formula & space group & method & result \\
\hline
cesium potassium antimonide (CsK2Sb) & Fm-3m & r2SCAN & unit cell volume (Z = 4) 644.5 Å³ \\
1T-PtSe2 & P-3m1 & PBE+D3(BJ) & unit cell volume (3 atoms) 59.35 Å³; volume per atom 19.78 Å³ \\
Ge1 Si3 & P-4m2 & PET-OMat-S (machine-learned potential) & unit cell volume 84.51 Å³; number of atoms in the cell 4 \\
Al5 Cu3 Ir1 Ru1 & Cm & MACE-MPA-0 (machine-learned potential) & unit cell volume (Z = 2) 289.9 Å³; volume per atom 14.50 Å³ \\
Ag1 Te2 Y1 & R-3m & r²SCAN+rVV10 & unit cell volume (hexagonal axes) 345.5 Å³; number of formula units Z 3 \\
Au1 Pd5 Si1 & P4/mmm & r2SCAN & unit cell volume 107.9 Å³; number of formula units Z 1 \\
Cd1 Se2 Zn1 & Pmc2_1 & SG4 & unit cell volume 201.3 Å³; number of atoms in the cell 8; volume per atom 25.17 Å³ \\
Ge1 O4 Ru1 & P-42_1m & r2SCAN & unit cell volume (12 atoms) 119.5 Å³; volume per atom 9.960 Å³ \\